Calculated properties

## AuInS₂ (R3̄m, no. 166)
DFT (PBEsol) results
cell volume (hexagonal axes, Z = 3): 281.3 Å³

## PbSnTe₂ (R3̄m, no. 166)
PET-MAD-S 1.6 (machine-learned potential) results
cell volume (hexagonal axes): 406.6 Å³
number of formula units Z: 3
volume per atom: 33.88 Å³

## Ta₅TiN₃ (Cm, no. 8)
PET-OMAD-S (machine-learned potential) results
cell volume: 232.3 Å³
number of atoms in the cell: 18

## BaIn₂O₄ (P2₁/m, no. 11)
MACE-MPA-0 (machine-learned potential) results
cell volume: 228.7 Å³
number of formula units Z: 2
volume per atom: 16.34 Å³

## CeAg₃I₈ (R3̄m, no. 166)
r2SCAN+rVV10 results
cell volume (hexagonal axes, Z = 3): 1279 Å³

## MgPdC (P4/mmm, no. 123)
DFT (r2SCAN) results
cell volume (Z = 2): 85.32 Å³

## Al₃Ni₂ (P4/mmm, no. 123)
SevenNet-0 (machine-learned potential) results
cell volume (Z = 2): 129.0 Å³

## Cd₂SnGeBr₈ (P1̄, no. 2)
DFT (LDA) results
cell volume (12 atoms): 341.3 Å³

## InAlBi₂ (R3̄m, no. 166)
DFT (PBE) results
cell volume (hexagonal axes, 12 atoms): 350.7 Å³
volume per atom: 29.23 Å³

## Ge₄SSe₃ (P4/mmm, no. 123)
DFT (PBEsol) results
cell volume: 167.3 Å³
number of formula units Z: 1

## Tl₃Cd₂Cl₇ (I4/mmm, no. 139)
optB88-vdW results
cell volume (24 atoms): 717.2 Å³
volume per atom: 29.88 Å³

## matlockite-type LaOI
DFT (PBE) results
cell volume: 179.5 Å³
number of formula units Z: 2